{"compound": "intermetallic SrAcZn2", "space_group": "Fm-3m", "method": "r2SCAN", "E_hull [meV per atom]": 11, "cohesive energy E_c [eV atom⁻¹]": 2.30, "electronic DOS g(E_F) [per eV per atom]": 0.56, "bare electronic specific heat coefficient γ [mJ/(mol K²)]": 5.28, "crystal density [g/cm³]": 6.28, "DFT+SOC formation energy [eV atom⁻¹]": -0.236}